Computed values

Ag2Sb (C2/m) / r2SCAN meta-GGA / volume per atom: 20.6 A^3/atom
β-Si3N4 (P63/m), Ge on Si's site next to Mg on Si's site / HSE06 hybrid DFT (remark: Ge_Si–Mg_Si(-2) is lower with its parts further apart) / net spin magnetic moment ms at defect charge -2: 0 Bohr magnetons
Ag2BaGeSeS3 (P1) / r2SCAN+rVV10 / elastic modulus c11: 69.3 GPa / elastic modulus c12: 36.1 GPa / elastic modulus c13: 34.8 GPa / elastic modulus c22: 65.4 GPa / elastic modulus c23: 36.0 GPa / elastic modulus c33: 89.5 GPa
CaO2 (calcium peroxide) (I4/mmm), (001)-oriented surface, O termination above Ca / r2SCAN meta-GGA / vertical relaxation of surface oxygen (negative towards the centre of the slab): 0.01 angstrom
Ca5Sb3 (P63/mcm) / r2SCAN+rVV10 / plasma frequency: 0.62 eV / rms band velocity at the Fermi level: 2.03 ×10⁵ m/s / product of resistivity and mean free path: 290 ×10⁻¹⁶ Ω m² / smallest intraband plasma frequency: 0.42 eV / plasma frequency along the direction where it is highest: 0.89 eV / resistivity–mean free path product along the best axis: 143 ×10⁻¹⁶ Ω m²
AlPd3Zr2 (P63/mmc) / r2SCAN meta-GGA / net magnetization: 0.15 T / spin polarisation P(EF): 0.0 %
PtMg2 (Fm-3m) / HSE06 hybrid DFT (remark: doubtful) / density of states N(E) averaged over approximately EF ± 0.4 eV: 0.289 states/eV per atom
PbTl2GeCl6 (C2/m) / r2SCAN+rVV10 / formation energy per atom: -1.17 eV atom⁻¹
wurtzite gallium nitride (P63mc), fluorine–scandium defect pair (FN–ScGa) / r2SCAN meta-GGA / metastable (2+/+) thermodynamic transition level above the valence band edge: 2.11 eV / metastable (+/0) thermodynamic transition level above the valence band edge: 1.85 eV
ZnCaF4 (Cmc21) / r2SCAN meta-GGA / dNN(Zn–F): 1.95 angstrom / dNN(Ca–F): 2.27 angstrom
Au6Ba2GeSb (C2/m), 121Sb Mössbauer effect / r2SCAN meta-GGA / isomer shift (IS) at the Sb site relative to InSb: -0.41 mm/s / signed quadrupole coupling constant (QCC) of Sb: -9.73 mm/s / Vzz(Sb): 22.2 ×10²¹ V/m² / asymmetry parameter of the electric field gradient at Sb: 0.62
MgLiNaS2 (I-4m2) / PET-OMAD-S (machine-learned potential) / lowest optical-branch frequency at the BZ center (negative for an imaginary mode): -57.72 cm-1
PtCa2O4 (Imma) / r2SCAN meta-GGA / volume per atom: 14.1 A^3/atom
C17H18O4 (Cc) / r2SCAN+rVV10 / volume per atom: 9.2 A^3/atom
NiAgF5 (C2/c) / r2SCAN+U / volume per atom: 13.2 A^3/atom
BaV2O6 (barium metavanadate) (P21/c) / r2SCAN meta-GGA / modulus of the vanadium nuclear quadrupole coupling e²Qq/h: 5.38 MHz / max. NQR freq. (V): 1.14 MHz